Q: What does PBE0 give for a defect pair of a nitrogen-on-oxygen substitution and a hafnium-on-lanthanum substitution in hexagonal La2O3 (remark: Hf_La–N_O(+5) may not be converged)?
A: The (5+/3+) level relative to the valence band maximum is 1.96 eV.

Task: estimate the G0W0 with spin-orbit coupling result for SbAsSe3 [#62].
Answer: computed energy gap 0.97 eV